HfGaKCl₆ (P-31c); r2SCAN+rVV10 shifted to the HSE06 gap; zero-frequency electronic refractive index 1.84; electronic part of the relative permittivity (εel) 3.39; refractive index at 589 nm 1.89; long-wavelength birefringence 0.030; birefringence at 589 nm 0.032; Abbe number Vd 21